Calculated properties

Task: estimate the r²SCAN+rVV10 result for tetragonal TlAuSe (P4/nmm, no. 129).
Answer: volume of the unit cell 146.4 Å³ and number of atoms in the cell 6

Task: estimate the CAM-B3LYP result for trigonal ordered In0.5Al0.5P0.25As0.75 (P3m1, no. 156).
Answer: volume of the conventional unit cell (8 atoms) 198.8 Å³ and volume per atom 24.85 Å³

Task: estimate the DFT (r2SCAN) result for rhombohedral MnSn3Se4 (R3, no. 146).
Answer: volume of the conventional unit cell (hexagonal axes, Z = 3) 652.8 Å³ and volume per atom 27.20 Å³

Task: estimate the optB88-vdW result for WGe2 (Fddd).
Answer: unit cell volume 373.7 Å³ and number of atoms in the cell 24

Q: What does hybrid DFT (HSE06) give for orthorhombic Mg2HgS3 (Cmc21, no. 36)?
A: The unit cell volume is 568.8 Å³ and the number of atoms in the cell is 24.

Q: What does DFT (r2SCAN) give for trigonal In2AlN2P (P3m1, no. 156)?
A: The volume of the unit cell (Z = 2) is 202.0 Å³.

Task: estimate the MACE-MPA-0 (machine-learned potential) result for monoclinic La2Zr2O7 (C2/m, no. 12).
Answer: conventional cell volume 411.8 Å³, number of atoms in the cell 22 and volume per atom 18.72 Å³

Task: estimate the r²SCANh result for monoclinic Cu16Cd8GeSi8Te7S24 (Cm, no. 8).
Answer: volume of the unit cell 2687 Å³ and number of atoms in the cell 128

Q: What does DFT (r2SCAN) give for orthorhombic AgBiSbAs5P8 (Pnma, no. 62)?
A: The volume of the unit cell is 1561 Å³ and the number of atoms in the cell is 64.

Task: estimate the DFT (LDA) result for In4NP2Bi (P3m1).
Answer: volume of the unit cell 197.0 Å³, number of formula units Z 1 and volume per atom 24.62 Å³

Q: What does DFT (r2SCAN) give for rhombohedral Sc2Co3Ir (R-3m, no. 166) (remark: doubtful: a missing or small moment may come from starting with too little spin, or none)?
A: The unit cell volume (hexagonal axes) is 249.9 Å³ and the number of atoms in the cell is 18.

Task: estimate the hybrid DFT (HSE06) result for monoclinic ZnMoO4 (P21/c, no. 14).
Answer: unit cell volume (Z = 4) 630.0 Å³

Q: What does DFT (r2SCAN) give for Er3Pt4 (R-3)?
A: The cell volume V (hexagonal axes) is 829.9 Å³ and the number of atoms in the cell is 42.

Task: estimate the DFT (r2SCAN) result for La4NbZrO10 (Amm2).
Answer: unit-cell volume (32 atoms) 556.8 Å³

Task: estimate the optB88-vdW result for tetragonal AlInN2 (P-4m2, no. 115).
Answer: cell volume 52.52 Å³, number of formula units Z 1 and volume per atom 13.13 Å³

Q: What does DFT (PBEsol) give for cubic Ba2PbSnO6 (Fm-3m, no. 225)?
A: The conventional cell volume is 594.4 Å³ and the number of formula units Z is 4.